Sn2GeSi in Pmm2; HSE06 hybrid DFT; bulk modulus B 59 GPa
ScGe in Cmcm; r2SCAN meta-GGA; ZPE-induced relative change in equilibrium volume 0.50 % of volume; equilibrium volume at room temperature 19.28 Å^3/atom; ρ(300 K) 5.06 g/cm^3; static-lattice bulk modulus 97 GPa; 0 K bulk modulus 95 GPa; 300 K bulk modulus 93 GPa
As2TeSe2 in R3m; r2SCAN and r2SCAN+rVV10; electronic dielectric constant 31.4; ε_ionic 668; real part of the refractive index 5.61; refractive index anisotropy (Δn) 1.946; reflectivity below the band gap 0.486; electronic polarizability 26.9 Å³ per formula unit
Rb3Sr2SbO6 in C2/m; r2SCAN meta-GGA; size of the Sb NMR quadrupolar coupling CQ 19.6 MHz; highest Sb NQR frequency 5.74 MHz
amorphous Ge20Te53Se27; r2SCAN meta-GGA (remark: a learned potential made the glass); static relative permittivity 16.276
InGa3Te3S in P3m1, (0001) in-plane biaxial strain of +2%; rVV10; atomic volume 31.5 Å^3/atom
Ba4Sc3O10 in I4/mmm; r2SCAN meta-GGA; G 47.2 GPa; E-modulus 124 GPa; negative ratio of transverse to axial strain 0.31; density ρ 5.35 g/cm^3; hydrostatic bulk modulus 111 GPa; universal anisotropy index (5G_V/GR + KV/KR − 6) 0.54
K3SiF7 in P4/mbm, hole transport; r2SCAN + spin-orbit coupling (remark: The holes are so heavy that they may hop rather than move in bands, which the calculation assumes); thermoelectric power (TEP) at 600 K with doping of 1e+18 per cubic centimetre 884 uV/K; thermoelectric power (TEP) at 600 K with doping of 1e+19 per cubic centimetre 686 uV/K; thermoelectric power (TEP) at 600 K with doping of 1e+20 per cubic centimetre 487 uV/K; thermoelectric power (TEP) at 600 K with doping of 1e+21 per cubic centimetre 287 uV/K